* hexagonal ordered Ti0.5Zr0.5B2 (space group P6/mmm): DFT-r2SCAN frequency of the lowest Γ-point optical mode (negative values denote imaginary frequencies) 248.4 cm⁻¹, coefficient of linear expansion at 300 K averaged over the three principal axes 4.838 ×10⁻⁶ K⁻¹, linear thermal expansion coefficient perpendicular to the c axis at 300 K 4.004 ×10⁻⁶ K⁻¹, linear thermal expansivity along c at 300 K 6.505 ×10⁻⁶ K⁻¹, heat-capacity-weighted average of the mode Grüneisen parameters at 300 K 1.331, isobaric heat capacity C_p at T = 300 K 46.35 J/(mol K)
* orthorhombic Sr3SSe2 (space group Immm): DFT-r2SCAN frequency of the lowest Γ-point optical mode (negative values denote imaginary frequencies) 91.22 cm⁻¹, coefficient of linear expansion at 300 K averaged over the three principal axes 13.40 ×10⁻⁶ K⁻¹, heat-capacity-weighted average of the mode Grüneisen parameters at 300 K 1.415, isobaric heat capacity C_p at T = 300 K 146.82 J/(mol K), 298.15 K entropy 230.82 J/(mol K)
* Mo6PtAg (space group Pm-3): PET-OMAD-S (machine-learned potential) frequency of the lowest Γ-point optical mode (negative values denote imaginary frequencies) 88.17 cm⁻¹, coefficient of linear expansion at 300 K averaged over the three principal axes 7.333 ×10⁻⁶ K⁻¹, heat-capacity-weighted average of the mode Grüneisen parameters at 300 K 2.186, isobaric heat capacity C_p at T = 300 K 191.20 J/(mol K), 298.15 K entropy 260.80 J/(mol K)
* MoSi2-type Ti2Pd (space group I4/mmm): DFT-PBEsol frequency of the lowest Γ-point optical mode (negative values denote imaginary frequencies) 158.1 cm⁻¹, coefficient of linear expansion at 300 K averaged over the three principal axes 9.558 ×10⁻⁶ K⁻¹, heat-capacity-weighted average of the mode Grüneisen parameters at 300 K 1.762, isobaric heat capacity C_p at T = 300 K 71.88 J/(mol K), 298.15 K entropy 94.86 J/(mol K)
* hexagonal SrTl2P2 (space group P63/mmc): PET-OMAD-S (machine-learned potential) frequency of the lowest Γ-point optical mode (negative values denote imaginary frequencies) 22.62 cm⁻¹, coefficient of linear expansion at 300 K averaged over the three principal axes 14.77 ×10⁻⁶ K⁻¹, linear thermal expansion coefficient perpendicular to the c axis at 300 K 14.67 ×10⁻⁶ K⁻¹, linear thermal expansivity along c at 300 K 14.96 ×10⁻⁶ K⁻¹, heat-capacity-weighted average of the mode Grüneisen parameters at 300 K 1.373, isobaric heat capacity C_p at T = 300 K 120.75 J/(mol K)
* NbVMo2 (space group P4/mmm): DFT-r2SCAN frequency of the lowest Γ-point optical mode (negative values denote imaginary frequencies) 193.2 cm⁻¹, coefficient of linear expansion at 300 K averaged over the three principal axes 6.123 ×10⁻⁶ K⁻¹, linear thermal expansion coefficient perpendicular to the c axis at 300 K 6.043 ×10⁻⁶ K⁻¹, linear thermal expansivity along c at 300 K 6.284 ×10⁻⁶ K⁻¹, heat-capacity-weighted average of the mode Grüneisen parameters at 300 K 1.680, isobaric heat capacity C_p at T = 300 K 94.76 J/(mol K)
* cubic MgTiIrGa (space group F-43m): DFT-PBEsol frequency of the lowest Γ-point optical mode (negative values denote imaginary frequencies) 156.5 cm⁻¹, coefficient of linear expansion at 300 K averaged over the three principal axes 10.29 ×10⁻⁶ K⁻¹, heat-capacity-weighted average of the mode Grüneisen parameters at 300 K 1.956, isobaric heat capacity C_p at T = 300 K 92.36 J/(mol K), 298.15 K entropy 117.00 J/(mol K), double refraction (n_e − n_o) 0.000
* trigonal GaB2NSb2 (space group P3m1): PET-OMAD-S (machine-learned potential) frequency of the lowest Γ-point optical mode (negative values denote imaginary frequencies) 61.07 cm⁻¹, coefficient of linear expansion at 300 K averaged over the three principal axes 6.779 ×10⁻⁶ K⁻¹, linear thermal expansion coefficient perpendicular to the c axis at 300 K 10.87 ×10⁻⁶ K⁻¹, linear thermal expansivity along c at 300 K -1.397 ×10⁻⁶ K⁻¹, heat-capacity-weighted average of the mode Grüneisen parameters at 300 K 1.032, isobaric heat capacity C_p at T = 300 K 115.20 J/(mol K)
* orthorhombic ordered Sn0.25Si0.75 (space group Fmm2): PET-OMAD-S (machine-learned potential) frequency of the lowest Γ-point optical mode (negative values denote imaginary frequencies) 94.08 cm⁻¹, coefficient of linear expansion at 300 K averaged over the three principal axes 3.607 ×10⁻⁶ K⁻¹, heat-capacity-weighted average of the mode Grüneisen parameters at 300 K 0.491, isobaric heat capacity C_p at T = 300 K 21.48 J/(mol K), 298.15 K entropy 26.80 J/(mol K)
* orthorhombic SiO2 (space group Pna21): DFT-r2SCAN frequency of the lowest Γ-point optical mode (negative values denote imaginary frequencies) 104.9 cm⁻¹, coefficient of linear expansion at 300 K averaged over the three principal axes 16.16 ×10⁻⁶ K⁻¹, heat-capacity-weighted average of the mode Grüneisen parameters at 300 K 0.530, isobaric heat capacity C_p at T = 300 K 44.52 J/(mol K), 298.15 K entropy 43.98 J/(mol K) [observed: SiO2 (amorphous): linear thermal expansion coefficient 0.55 10⁻⁶/K (bulk); SiO2 (phase not stated): standard entropy 41.5 J/(mol K) (298 K); SiO2 (quartz, P3121): Grüneisen parameter 0.667; SiO2 (α-quartz, P3121): heat capacity 44 J/(mol K) (298 K)]
* tetragonal La2AsTe (space group P4/mmm): DFT-r2SCAN frequency of the lowest Γ-point optical mode (negative values denote imaginary frequencies) 68.14 cm⁻¹, coefficient of linear expansion at 300 K averaged over the three principal axes 11.14 ×10⁻⁶ K⁻¹, linear thermal expansion coefficient perpendicular to the c axis at 300 K 11.48 ×10⁻⁶ K⁻¹, linear thermal expansivity along c at 300 K 10.47 ×10⁻⁶ K⁻¹, heat-capacity-weighted average of the mode Grüneisen parameters at 300 K 1.696, isobaric heat capacity C_p at T = 300 K 100.04 J/(mol K)
* orthorhombic Ca2MgSbAs (space group Cmc21): DFT-PBEsol frequency of the lowest Γ-point optical mode (negative values denote imaginary frequencies) 68.09 cm⁻¹, coefficient of linear expansion at 300 K averaged over the three principal axes 16.56 ×10⁻⁶ K⁻¹, heat-capacity-weighted average of the mode Grüneisen parameters at 300 K 1.385, isobaric heat capacity C_p at T = 300 K 120.65 J/(mol K), 298.15 K entropy 178.75 J/(mol K)
* Sc3ZrO (space group Pm-3m): PET-OMAD-S (machine-learned potential) frequency of the lowest Γ-point optical mode (negative values denote imaginary frequencies) 189.4 cm⁻¹, coefficient of linear expansion at 300 K averaged over the three principal axes 10.21 ×10⁻⁶ K⁻¹, heat-capacity-weighted average of the mode Grüneisen parameters at 300 K 1.238, isobaric heat capacity C_p at T = 300 K 115.70 J/(mol K), 298.15 K entropy 145.40 J/(mol K)
* tetragonal RbLiS (space group P4/nmm): PET-OMAD-S (machine-learned potential) frequency of the lowest Γ-point optical mode (negative values denote imaginary frequencies) 74.81 cm⁻¹, coefficient of linear expansion at 300 K averaged over the three principal axes 29.11 ×10⁻⁶ K⁻¹, linear thermal expansion coefficient perpendicular to the c axis at 300 K 35.11 ×10⁻⁶ K⁻¹, linear thermal expansivity along c at 300 K 17.12 ×10⁻⁶ K⁻¹, heat-capacity-weighted average of the mode Grüneisen parameters at 300 K 1.370, isobaric heat capacity C_p at T = 300 K 71.10 J/(mol K)
* orthorhombic HfSi2GeO8 (space group Cmmm): DFT-r2SCAN frequency of the lowest Γ-point optical mode (negative values denote imaginary frequencies) 97.87 cm⁻¹, coefficient of linear expansion at 300 K averaged over the three principal axes 4.107 ×10⁻⁶ K⁻¹, heat-capacity-weighted average of the mode Grüneisen parameters at 300 K 1.129, isobaric heat capacity C_p at T = 300 K 198.7 J/(mol K), 298.15 K entropy 157.2 J/(mol K)
* MgNb2B6 (space group P6/mmm): DFT-PBEsol frequency of the lowest Γ-point optical mode (negative values denote imaginary frequencies) 244.0 cm⁻¹, coefficient of linear expansion at 300 K averaged over the three principal axes 5.462 ×10⁻⁶ K⁻¹, heat-capacity-weighted average of the mode Grüneisen parameters at 300 K 1.454, isobaric heat capacity C_p at T = 300 K 140.85 J/(mol K), 298.15 K entropy 101.70 J/(mol K)